First-principles data

Task: estimate the DFT (r2SCAN) result for beryllium substituted for gallium or indium at the interface between In0.25Ga0.75As and the GaAs(001) substrate (1.56×10¹⁴ cm⁻²).
Answer: segregation energy (from the interior of GaAs) -0.09 eV, segregation energy (from the interior of In0.25Ga0.75As) 0.00 eV and partition energy (inside In0.25Ga0.75As less inside GaAs) -0.09 eV

Q: What does r2SCAN with HSE06 band edges give for an Ir3Lu/a-Al2O3 gate stack (remark: a learned potential made the glass; doubtful)?
A: The hole barrier is 4.38 eV.